Calculated properties

formula & space group & case & method & remark & result \\
\hline
hafnon (HfSiO$_4$) & - & N-for-O substitution paired with an Y-for-Hf substitution (N$_{\mathrm{O}}$–Y$_{\mathrm{Hf}}$) & HSE06 & - & metastable trap level E$_t$ − E$_v$ (3+/2+) 1.45 eV; metastable trap depth E$_c$ − E$_t$ (3+/2+) 5.80 eV \\
HfZrO$_4$ & Pc, #7 & Al-for-Zr substitution paired with a Sc-for-Hf substitution (Al$_{\mathrm{Zr}}$–Sc$_{\mathrm{Hf}}$), ordered arrangement of the alloy atoms & r2SCAN & Al_Zr–Sc_Hf can rearrange into a lower defect & metastable trap level E$_t$ − E$_v$ (-/2-) 0.59 eV \\